Simulation summary

hafnium titanate (HfTiO4) [P2/c], Ti vacancy (VTi), in the growth that favours it most / r2SCAN with HSE06 band edges / formation energy with Fermi level in mid gap 4.35 eV
CaV2O6 [C2/m], Ni on V's site, in the growth that favours it most / r2SCAN with HSE06 band edges / formation energy with Fermi level in mid gap 3.77 eV
magnesium carbodiimide (MgCN2) [R-3m], substitutional O on the N site (ON), in the growth that favours it most / r2SCAN with HSE06 band edges / formation energy with Fermi level in mid gap 3.12 eV
AlN [P42/mnm], interstitial H, in the growth that favours it most / r2SCAN with HSE06 band edges / formation energy with Fermi level in mid gap 2.15 eV
rock-salt strontium monoselenide [Fm-3m], Sr vacancy (VSr), in the growth that favours it most / r2SCAN+rVV10 with HSE06 band edges / formation energy with Fermi level in mid gap 1.20 eV
Ba3NF3 [P2_1/m], F self-interstitial (F_i), in equilibrium with the phases into which the crystal would decompose / r2SCAN with HSE06 band edges (remark: further charges may be stable) / formation energy with Fermi level in mid gap 1.02 eV
magnesite (magnesium carbonate) [R-3c], substitutional S on the O site (SO), in the growth that favours it most / r2SCAN with HSE06 band edges (remark: further charges may be stable) / formation energy with Fermi level in mid gap 2.21 eV
Y2SrS4 [Cmcm], substitutional N on the S site (NS), site 8f at 0 0.27 0.61, in the growth that favours it most / r2SCAN+rVV10 with HSE06 band edges (remark: further charges may be stable) / formation energy with Fermi level in mid gap 1.99 eV
chromic anhydride (CrO3) [Ama2], substitutional As on the Cr site (AsCr), in equilibrium with the phases into which the crystal would decompose / r2SCAN+rVV10 with HSE06 band edges / formation energy with Fermi level in mid gap 1.91 eV
Cu2CdGeTeS3 [Cm], Mg on Cu's site, in the growth that favours it most / r2SCAN with HSE06 band edges / formation energy with Fermi level in mid gap 0.74 eV
post-aragonite barium carbonate, Li interstitial (Li_i), in the growth that favours it most / r2SCAN with HSE06 band edges (remark: further charges may be stable) / formation energy with Fermi level in mid gap 1.52 eV
cubic yttrium(III) oxide [Ia-3], substitutional Ge on the Y site (GeY), site 8a at 0 0 0, in the growth that favours it most / r2SCAN with HSE06 band edges / formation energy with Fermi level in mid gap 1.37 eV
ScAsS3 [Pnma], As antisite on the S site (AsS), site 4c at 0.3 0.25 0.21, in the growth that favours it most / r2SCAN+rVV10 with HSE06 band edges / formation energy with Fermi level in mid gap 1.14 eV
Sr3Ta6Si4O26 [P-62m], Ti on Ta's site, in the growth that favours it most / r2SCAN with HSE06 band edges / formation energy with Fermi level in mid gap 0.53 eV
trilithium heptaphosphide (Li3P7) [P2_12_12_1], substitutional Si on the P site (SiP), site 4a at 0.03 0.94 0.57, in the growth that favours it most / r2SCAN with HSE06 band edges (remark: further charges may be stable) / formation energy with Fermi level in mid gap 1.11 eV
ZnMg3O4 [P-43m], substitutional Al on the Mg site (AlMg), in the growth that favours it most / r2SCAN with HSE06 band edges (remark: further charges may be stable) / formation energy with Fermi level in mid gap -1.09 eV